DFT results

When N on the O site in LaY7O12 (C2/c) (at (0.11, 0.13, 0.76), Wyckoff 8f) is calculated with r2SCAN with HSE06 band edges, the (+2/+3) thermodynamic transition level above the valence band edge is 1.19 eV, the (+2/+3) thermodynamic transition level below the conduction band edge is 4.38 eV, the (−1/0) thermodynamic transition level above the valence band edge is 2.42 eV and the (−1/0) thermodynamic transition level below the conduction band edge is 3.15 eV.
When Sc on the Mg site in cubic Mg3N2 is calculated with r2SCAN with HSE06 band edges (remark: further charges may be stable), the (0/+1) thermodynamic transition level above the valence band edge is 2.72 eV and the (0/+1) thermodynamic transition level below the conduction band edge is 0.03 eV.
We ran r2SCAN+rVV10 with HSE06 band edges on O on Se's site in SrTeSe2 (Pm) (site 2c at -0.01 0.25 0.65) (remark: further charges may be stable) and found that its (−2/0) thermodynamic transition level above the valence band edge is 0.74 eV and its (−2/0) thermodynamic transition level below the conduction band edge is 0.20 eV.
When In on Cd's site in Hg2CdZnS4 (I-42m) is calculated with HSE06, the (0/+1) thermodynamic transition level above the valence band edge is 1.37 eV and the (0/+1) thermodynamic transition level below the conduction band edge is 0.00 eV.
We ran r2SCAN+rVV10 with HSE06 band edges on Nb on the Sn site in 1T-SnSe2 and found that its (0/+1) thermodynamic transition level above the valence band edge is 0.70 eV, its (0/+1) thermodynamic transition level below the conduction band edge is 0.60 eV, its (−1/0) thermodynamic transition level above the valence band edge is 1.23 eV and its (−1/0) thermodynamic transition level below the conduction band edge is 0.07 eV.
We ran r2SCAN+rVV10 with HSE06 band edges on a S vacancy in Rb6InP3S14 (C2/c) (at (0.04, 0.48, 0.13), Wyckoff 8f) (remark: From another starting structure this defect rearranged the whole cell, so a lower form exists, its energies are upper limits, and its levels may be wrong) and found that its (−1/0) thermodynamic transition level above the valence band edge is 2.58 eV, its (−1/0) thermodynamic transition level below the conduction band edge is 0.48 eV, its (−2/−1) thermodynamic transition level above the valence band edge is 2.61 eV and its (−2/−1) thermodynamic transition level below the conduction band edge is 0.45 eV.
When a complex of Y on the La site and N on the O site in hexagonal La2O3 (P-3m1) is calculated with HSE06 (remark: the host may rearrange around N_O–Y_La(+3); the host may rearrange around N_O–Y_La(+2)), the (+2/+3) thermodynamic transition level above the valence band edge is 1.73 eV and the (+2/+3) thermodynamic transition level below the conduction band edge is 3.58 eV.
We ran r2SCAN with HSE06 band edges on Li in an interstitial position in Ga(IO3)3 (P6_3) (remark: further charges may be stable) and found that its (0/+1) thermodynamic transition level above the valence band edge is 3.54 eV and its (0/+1) thermodynamic transition level below the conduction band edge is 1.37 eV.
When a complex of S on the N site and S on the N site in AlN is calculated with HSE06 (remark: at or just beyond a band edge in HSE06), the (−2/−1) thermodynamic transition level above the valence band edge is 5.94 eV and the (−2/−1) thermodynamic transition level below the conduction band edge is -0.34 eV.
When F on O's site in T-YTaO4 (I41/a) is calculated with r2SCAN with HSE06 band edges, the (0/+1) thermodynamic transition level above the valence band edge is 4.92 eV and the (0/+1) thermodynamic transition level below the conduction band edge is 1.13 eV.
We ran r2SCAN+rVV10 with HSE06 band edges on an Ag-on-In antisite in ordered AgIn0.5Ga0.5Se2 (I-4) (remark: further charges may be stable) and found that its (−2/−1) thermodynamic transition level above the valence band edge is 0.98 eV and its (−2/−1) thermodynamic transition level below the conduction band edge is 0.21 eV.
When Li on the Mg site in SrMg2S3 (P-3m1) is calculated with r2SCAN with HSE06 band edges (remark: further charges may be stable), the (−1/0) thermodynamic transition level above the valence band edge is 0.49 eV and the (−1/0) thermodynamic transition level below the conduction band edge is 3.05 eV.